[r2SCAN] intermetallic Sc2Ni2Al in Immm: elastic constant C44 = 17.7 GPa, elastic constant C55 = 46.1 GPa, elastic constant C66 = 73.4 GPa
[r2SCAN] lithium calcium neptunium nitride (LiCaNpN3) in P2_1/m: electron m* (∥ b) = 4.7 m_0, electron effective mass in a direction tilted 4 degrees from the perpendicular to the ab plane = 29 m_0, electron effective mass me* at 4° from a = 44 m_0
[r2SCAN] VSbO4 in Pnna (remark: elastically unstable): mass per unit volume = 5.24 g/cm³; vs experiment: VSbO4 (P42/mnm): density = 5980 kg/m³
[r2SCAN] Cu2AgSbS4 in I-42m, (001) slab: surface ionization potential (IP) = 5.25 eV
[r²SCAN+SOC] intermetallic Y4TiCo5 in P4/mmm: magnetocrystalline energy = -0.028 meV per magnetic atom, spin magnetization = 0.17 T
[r²SCAN+rVV10] CsLuMnS3 in Cmcm: electron effective mass along c = 1.4 m_0, me* along a = 2.1 m_0, electron m* (∥ b) = 21 m_0
[r2SCAN] Sc6Sb5As in C2/m: abs. cross section per particle volume (small sphere in water, 400–700 nm) = 13 μm²/μm³, abs. cross section per particle volume (small sphere in water, 700–1350 nm) = 4.4 μm²/μm³
[r²SCAN+U+rVV10] thallium cadmium vanadium chloride (TlCdVCl6) in C2/c: 6s orbital population per Tl atom (occupied states) = 2.0, band center ε_6s − E_VBM of occupied Tl states = -2.96 eV, 6p orbital population per Tl atom (occupied states) = 0.7, 4d orbital population per Cd atom (occupied states) = 10, band center ε_4d − E_VBM of occupied Cd states = -7.23 eV, 3d orbital population per V atom (occupied states) = 3.4
[r2SCAN] MgTi4S8 in C2/m: CIE 1976 lightness = 63, redness (a*) = 3, CIE 1976 b* coordinate = 16, C*ab = 17
[r2SCAN] Mg5Zr3 in I4/mmm, -4.5% biaxial strain in the (001) plane, other dimensions held: ⟨dNN⟩ = 2.941 Å, smallest first-neighbour distance of zirconium = 2.933 Å, distance from zirconium to the furthest atom in its first coordination sphere = 3.340 Å
[r²SCAN+rVV10] Ba2GeTe2S2 in P2_1/m: elastic constant C44 = 20.3 GPa, elastic constant C55 = 21.3 GPa, elastic constant C66 = 12.5 GPa, elastic constant C15 = -11.2 GPa, elastic constant C25 = 0.5 GPa, elastic constant C35 = 9.1 GPa
[r²SCAN+rVV10 with HSE06 band edges] cubic Mg2Sn (111) on a trigonal La2O3 (0001) substrate: hole barrier from the film into the substrate = 4.24 eV, electron barrier from the substrate into the film = -0.99 eV